At the PBEsol+DMFT level, tetragonal Sc-Ni-Zn compound Sc3Ni2Zn (P4/mmm) ((100) plane strained biaxially by +2.4%) shows a largest long-lived d-shell local moment in the paramagnetic state of 0.069 μ_B, an instantaneous d-shell moment (maximum over sites) of 1.009 μ_B and a quasiparticle mass renormalization of 1.113.

At the DFT-HSE06 level, monoclinic C2H6CsNO4S2 (P21/c) shows a computed smallest valence-to-conduction band separation at the same k-point of 7.40 eV and a computed fundamental gap including spin–orbit effects of 7.40 eV.

At the DFT-r2SCAN level, triclinic Yb2Zn(SO4)2(TeO3)2 (P-1) shows an E_hull of 0.0 meV per atom, a cohesive energy E_c of 4.61 eV per atom, a ρ of 5.30 g/cm³ and a formation enthalpy with spin-orbit coupling of -1.963 eV per atom.

According to r²SCAN+rVV10 with HSE06 band edges, the MnTe(10-12)/AsS2(100) interface has a VBO (MnTe relative to AsS2) of 1.26 eV and a CBO (MnTe relative to AsS2) of 0.27 eV.

According to r²SCAN + SOC, rhombohedral gallium chromium fluoride GaCrF6 (R-3) has a Cr orbital magnetic moment (spin quantization axis along c) of -0.028 μ_B and an orbital magnetic moment of chromium with spins along the a axis of -0.028 μ_B.

According to r²SCAN+rVV10, La4SbAsSe2 (P2/m) has an elastic modulus c44 of 57.6 GPa, an elastic modulus c55 of 56.8 GPa, an elastic modulus c66 of 41.0 GPa, an elastic modulus c15 of -24.5 GPa, an elastic modulus c25 of 22.9 GPa and an elastic modulus c35 of -0.2 GPa.

According to DFT-HSE06, monoclinic ordered In0.5Al0.5S0.5Te0.5 (Pm) ((001) plane strained biaxially by +1%) has a computed minimum vertical band gap of 1.944 eV.

At the DFT-r2SCAN level, tetragonal Sc-Ag-Al compound Sc3Ag2Al (P4/mmm) shows an EFG V_zz (Ag) of -0.14 ×10²¹ V/m², a η of the EFG at Ag of 0.00, an EFG V_zz (Al) of -0.86 ×10²¹ V/m², a η of the EFG at Al of 0.00, an Al quadrupolar coupling constant C_Q (absolute value) of 3.05 MHz and an Al NQR frequency ν_NQR (highest line) of 0.914 MHz.

According to HSE12, Pt substituting for Rh in Zr3Rh2PdAl3 (P31m) (1 in 6) has a DOS near E_F (about ±0.4 eV) of 0.291 states/eV per atom.

According to r²SCAN+rVV10, monoclinic C6H24F6N2O2Sn (C2/m) has an effective mass of electrons of 1.10 m_e.

According to r²SCAN + SOC, free holes in rhombohedral thallium thulium selenide TlTmSe2 (R-3m) has a thermopower at room temperature for a doping level of 1e+18 cm⁻³ of 339 uV/K, a thermopower at room temperature for a doping level of 1e+19 cm⁻³ of 157 uV/K and a thermopower at room temperature for a doping level of 1e+20 cm⁻³ of 46 uV/K.

At the DFT-r2SCAN level, orthorhombic titanium iron silicide TiFeSi (Pnma) shows a ρλ figure of merit along the worst transport axis of 52.6 ×10⁻¹⁶ Ω m² and a spin polarization P of the electric current of -37 %.

According to r²SCAN+U, Na3Li3MnCl8 (R-3m) has a m_e* in the ab plane of 16 m_e and an effective electron mass in the c direction of 25 m_e.

According to r²SCAN+rVV10, monoclinic Zn(HSeO3)2·4H2O (C2/c) has an electron effective mass m* along a direction tilted 6° from the reciprocal axis a* of 2.1 m_e, an electron effective mass along b of 5.3 m_e and an electron effective mass at 6° from the c axis of 18 m_e.

At the DFT-r2SCAN level, triclinic calcium titanium nitride Ca4TiN4 (P-1) (T = 300 K) shows a median free path ℓ of the phonons that carry heat of 26 nm, a median phonon group velocity (heat-carrying modes) of 3.8 km s⁻¹ and a median phonon lifetime (heat-carrying modes) of 6.4 ps.

According to r²SCAN+rVV10, tetragonal ordered K0.5Li0.5InBr4 (I-4m2) has an EFG V_zz (K) of 0.29 ×10²¹ V/m², a η of the EFG at K of 0.00, a K quadrupolar coupling constant C_Q (absolute value) of 0.420 MHz, a K NQR frequency ν_NQR (highest line) of 0.210 MHz, an EFG V_zz (Li) of -0.028 ×10²¹ V/m² and a η of the EFG at Li of 0.00.

At the r²SCAN+U level, MnAl2TeO8 (Cmmm) (at 300 K) shows a frequency below which phonons contribute 50% of κ_L of 115 cm^-1 and a frequency below which phonons contribute 90% of κ_L of 319 cm^-1.

At the r²SCAN+D3(BJ)+SOC level, C7BrF4N (Pna21) (at 1 GPa) shows a hole eff. mass (directional harmonic avg.) of 2.381 m_e.

According to DFT-r2SCAN, tetragonal cadmium tin sulfide Cd4SnS5 (I4/mmm) has a lowest zone-center optical phonon frequency (negative if imaginary) of 41.57 cm^-1.

According to DFT-r2SCAN, cubic barium hafnium iron oxide Ba2HfFeO6 (Fm-3m) (remark: doubtful) has a lowest zone-center optical phonon frequency (negative if imaginary) of 128.7 cm^-1.

At the DFT-r2SCAN level, Ta4Nb3 (P6/mmm) (-3.6% biaxial strain in the (0001) plane) shows a length of lattice vector a of 5.024 angstrom, a lattice constant c of 5.639 angstrom, a ρ of 13.51 g/cm³, an average nearest-neighbor distance of 2.647 angstrom, a distance from niobium to the closest atom in its first coordination shell of 2.512 angstrom and a longest Nb–X distance (X = first-shell neighbor) of 2.512 angstrom.

At the r²SCAN+rVV10 level, orthorhombic C8H18ClLiN2O4 (Fdd2) shows an average volume per atom of 9.1 Å³ per atom.

At the DFT (LDA) level, tetragonal Mg-Ti-Zn compound MgTiZn (P4/nmm) shows an average volume per atom of 16.6 Å³ per atom.

According to DFT-r2SCAN, orthorhombic ordered Rb0.25Na0.5Li0.25H (Cmcm) has a density of states effective mass for electrons of 0.66 m_e, an effective conduction band density of states (300 K) of 1.4e+19 cm^-3, an E_CB2 − E_CB1 of 0.18 eV, a hole effective mass m_h* of 2.3 m_e, a hole DOS mass m_dh of 4.6 m_e and an effective density of states for holes at room temperature of 2.4e+20 cm^-3.